crystal & symmetry & case & functional & remark & result \\
\hline
Cu2MgRh4S8 & R-3m & holes & r2SCAN + spin-orbit coupling & The undoped crystal's own electrons and holes change the coefficient by 10 μV/K or more up to 10¹⁸ per cm³ at 300 K, up to 10²⁰ at 600 K and up to 10²¹ at 900 K, and the second set's often at heavier doping and lower temperature too. Those values, of which some even have their sign reversed, hang on the gap, and on giving electrons and holes the same relaxation time. r2SCAN usually makes a gap too narrow. HSE06 gives these bands a gap of 0.98 eV & Seebeck coefficient at 300 K (doping 1e+18 per cm³) 575 μV/K; Seebeck coefficient at 300 K (doping 1e+19 per cm³) 513 μV/K; Seebeck coefficient at 300 K (doping 1e+20 per cm³) 316 μV/K; Seebeck coefficient at 300 K (doping 1e+21 per cm³) 121 μV/K \\
β-Si3N4 & - & (Si_N–O_i) defect complex & HSE06 & Si_N–O_i(+3) can rearrange into a lower defect; the host may rearrange around Si_N–O_i(+3); Si_N–O_i(+1) can rearrange into a lower defect; the host may rearrange around Si_N–O_i(+1); Si_N–O_i can rearrange into a lower defect & transition level above valence band (+3/+1) 1.04 eV; transition level below conduction band (+3/+1) 4.74 eV \\
Sc7Ge2Te2 & Imm2 & Te_Ge⁰ center, 33-atom cell, from the pure elements & LDA & doubtful: it includes the strain energy of another functional's geometry & defect formation energy -0.37 eV \\
RhSbS & Pmn2_1 & +1.5% uniaxial strain along [100], other dimensions held & MACE-MPA-0 (machine-learned potential) & - & energy relative to the unstrained cell 2.348 meV/atom; uniaxial stress, positive in tension 2.554 GPa \\
Zn3BeS4 & I-42m & Al on Zn's site, site 4d at 0 0.5 0.25, in the growth that favours it most & r2SCAN with HSE06 band edges & further charges may be stable & formation energy with Fermi level in mid gap -0.06 eV \\
Ca2PdPt & Fm-3m & - & r2SCAN & - & states at Fermi level with spin-orbit coupling 0.21 per eV per atom \\
Mg2LaHg2 & Fmmm & - & PET-OMat-S (machine-learned potential) & - & highest zone-centre vibration of the computed cell 261.5 cm⁻¹ \\
Ti4TaNb3Ru8 & R-3m & W_Ti center (site 1 of 2), 25% W & TASK & - & density of states within about 0.4 eV of the Fermi level 0.666 states/eV per atom \\
Cs2MnF6 & Fm-3m & - & HSE06 & - & sizes of the largest moments within atomic spheres (Mn) 2.54 μB \\
Ti3V3Ir2 & R32 & - & r2SCAN & - & resistivity times mean free path along worst axis 20.4 ×10⁻¹⁶ Ω m² \\
CaGa2O4 & Pna21 & (100) surface, ending in O (out of 3 O) over 2 O (out of 3 O) and CaO, from the bulk band edges & HSE06 & - & surface ionization energy 7.73 eV \\
CdZnSn2Sb4 & I-4 & at 4.5 GPa & PBEsol & - & lowest optical phonon at the zone centre (negative if imaginary) 18.06 cm⁻¹ \\
Be2Zn4S2Te3Se & C2 & - & PBEsol & - & energy of formation -0.54 eV per atom \\
SnS2 & R-3m & - & r2SCAN+rVV10 & - & field gradient Vzz (Sn) 1.07 ×10²¹ V/m²; field gradient's asymmetry (Sn) 0.00; field gradient Vzz (S) -5.21 ×10²¹ V/m²; field gradient's asymmetry (S) 0.00; quadrupole coupling size (S) 8.74 MHz; highest NQR line (S) 4.37 MHz \\
vacancy-ordered double perovskite Rb2SnCl6 & - & - & BLYP & - & mean electron mass 0.63 electron masses \\
MoAl2 & P2/m & - & PBEsol & - & volume 15.2 Å³ per atom \\
Ni2Rh5 & I4/mmm & - & r2SCAN & - & net moment 0.43 μB per atom \\
Ca3WO6 (010) (P2_1/c)/ZnSiAs2 (110) (I-42d) heterojunction & - & - & r2SCAN+rVV10 with HSE06 band edges & - & valence offset (film less substrate) -3.76 eV; conduction offset (film less substrate) -0.84 eV \\
CaLa2VO6 & P2_1/c & - & r2SCAN+U & - & rms displacement along one axis at 0 K (Ca) 0.043 Å; rms displacement along one axis at 0 K (La) 0.035 Å; rms displacement along one axis at 0 K (V) 0.037 Å; rms displacement along one axis at 0 K (O) 0.059 Å \\
HgZnSeS & R3m & - & derived from AMSET without the carriers' screening of phonons (r2SCAN's bands fitted to HSE06's, with spin-orbit coupling), and from the phonons' Boltzmann equation (r2SCAN+rVV10) & - & peak figure of merit with holes at 600 K for the lattice scaled from 300 K 0.61 \\
La3Si3Sb & Cmcm & - & r2SCAN & - & density 5.45 g/cm³; energy above competing phases 86 meV/atom; cohesive energy 4.95 eV/atom; states at Fermi level 0.68 per eV per atom \\
C18H18N8Pd & P-1 & - & r2SCAN+rVV10 & - & electrons per atom (filled shells, Pd 4d) 8.6; band centre from the valence band top (filled shells, Pd 4d) -1.97 eV; electrons per atom (filled shells, C 2p) 2.7; band centre from the valence band top (filled shells, C 2p) -5.25 eV; electrons per atom (filled shells, N 2p) 3.5; band centre from the valence band top (filled shells, N 2p) -4.35 eV \\
MgAgGa2 & I4/mmm & - & r2SCAN & - & interband ε2 (3 eV) 7.4; interband ε2 (5 eV) 2.4 \\
Ni4AuSe8 & F-43m & - & r2SCAN & - & plasma frequency 2.54 eV; rms Fermi velocity 2.82 ×10⁵ m/s; resistivity times mean free path 22.7 ×10⁻¹⁶ Ω m² \\
MnCo4Ni4(100) surface & I4/mmm & 3.7 Å film & r2SCAN & - & surface energy 2.50 J/m² \\
Sb(SO4)F3 & P2_12_12_1 & - & r2SCAN+rVV10 & - & mean Bader charge (Sb) 3.32 e; mean Bader charge (S) 4.05 e; mean Bader charge (O) -1.34 e; mean Bader charge (F) -0.67 e \\
Ba2TiSe2S2 & I4/mmm & - & r2SCAN+rVV10 & - & shear modulus 30.4 GPa; Young's modulus 77.9 GPa; Poisson ratio 0.28; density 4.87 g/cm³; hydrostatic bulk modulus 59.2 GPa; universal anisotropy index 0.59 \\
GeO2 & - & diffusion of interstitial B, α-quartz, charge state +3 & HSE06 & r2SCAN's barrier changed by +0.32 eV from the smaller supercell to the larger, so it may not be converged in the cell's size; r2SCAN's value in the smaller cell, where this and the later corrections are taken, differs from the larger cell's by 0.32 eV; this method missed its lab check & migration barrier (along [0 0 1]) 0.83 eV \\
Sc2CrTeO8 & Cmmm & - & r2SCAN & - & mean spins with what they induce (Cr) 2 μB \\
SrIr2Ga2B & P4/mmm & - & r2SCAN & - & mean Bader basin volume (Sr) 17.6 Å³; mean Bader basin volume (Ir) 20.5 Å³; mean Bader basin volume (Ga) 17.3 Å³; mean Bader basin volume (B) 8.1 Å³ \\
Bi3(TeO6)(BO3) & P6_3 & - & r2SCAN & - & powder d 3.70 pm/V; largest d with pump and harmonic polarised alike 6.91 pm/V; Miller ratio 0.070 pm/V \\
Mg2ZnTe3 & Cc & - & r2SCAN and r2SCAN+rVV10 & - & largest Pockels coefficient 2.69 pm/V; largest n3r 37.6 pm/V; largest n3r over the permittivity along the field 4.58 pm/V \\